DFT results

When CuInSe2 (I-42d) is measured, the formation enthalpy is -200 kJ/mol. When chalcopyrite copper indium selenide is calculated with r²SCAN, the energy of formation is -0.56 eV/atom.
We ran r²SCAN on omega-zirconium (space group P6/mmm) and found that its net moment is 0.00 μB/atom.
When a sheet of PbI2 (lead diiodide) (under an in-plane biaxial strain of +1%) is calculated with HSE06@PBE, the ionization energy is 6.93 eV.
When K2VBr6 (space group C2/m) is calculated with r2SCAN+U+rVV10, the mean electron mass is 1.40 m_e.
We ran DFT-LDA on HfTiBr3Cl3 (space group P31m) (1 + 1 superlattice) (remark: doubtful: it includes the strain energy of another functional's geometry) and found that its energy of formation is -2.00 eV/atom.
We ran r²SCAN on YTa7O19 (space group P-6c2) and found that its bulk modulus is 201 GPa.
We ran r²SCAN on PSe3Y4 (space group Cmmm) (remark: metallic, and in good metals electrons carry most of the heat) and found that its bulk over shear modulus is 1.68, its longitudinal sound speed is 5.19 km/s, its transverse sound speed is 2.99 km/s, its mean sound speed is 3.32 km/s, its Debye temperature is 344 K and its minimum lattice thermal conductivity is 0.75 W/(m K).
When CoNi2Pd (space group P4/mmm) is calculated with r²SCAN, the states at the Fermi level is 0.89 per eV per atom.
We ran r²SCAN on the (11-20) surface plane of HgSe4Zn3 (space group P3m1) (d_slab = 10.1 Å) and found that its surface electron affinity is 4.10 eV.
We ran r²SCAN on CaCu2In (space group Pnma) and found that its resistivity times mean free path along worst axis is 27.7 ×10⁻¹⁶ Ω m².
When Al6Cu7Ni (space group R-3m) is calculated with r²SCAN, the energy of formation is -0.29 eV/atom.
We ran r²SCAN on CrMnNb2 (space group P4/mmm) and found that its magnetisation is 0.12 T and its spin polarisation at Fermi level is -38 %.